DFT results

Cu2Ga4As2Se3S (space group C2) | DFT (r2SCAN) | density: 5.288 g/cm³ | mean distance to the nearest neighbour: 2.372 Å | lattice constant a: 5.560 Å | lattice constant b: 16.75 Å | lattice constant c: 5.561 Å | β of the conventional cell: 90.25 °
Ag2ZnFeO4 (space group No. 10) | r²SCAN+U | density: 6.78 g/cm³